Simulation summary

compound; symmetry; functional; result
In5As3Sb2; Cm; rev-vdW-DF2; "conventional cell volume 645.2 Å³; number of formula units Z 2"
BaSr3Al8; P3m1; DFT (r2SCAN); "conventional cell volume 291.6 Å³; number of formula units Z 1"
Sc3AuIn2; P4/mmm; MACE-MPA-0 (machine-learned potential); "conventional cell volume 130.8 Å³; number of formula units Z 1"
BaPdRuGe2; I-4m2; PET-OMAD-S (machine-learned potential); "conventional cell volume 207.2 Å³; number of formula units Z 2; volume per atom 20.72 Å³"
Pd2AuF8; C2/m; DFT (r2SCAN); conventional cell volume (22 atoms) 314.6 Å³
TbCuAs2; P4/nmm; DFT (r2SCAN); "conventional cell volume 149.8 Å³; number of formula units Z 2; volume per atom 18.73 Å³"
MnRhPdGa; F-43m; DFT (r2SCAN); "conventional cell volume 226.4 Å³; number of atoms in the cell 16"
Cd2Mg2SSe3; P3m1; WC; "conventional cell volume (8 atoms) 209.6 Å³; volume per atom 26.20 Å³"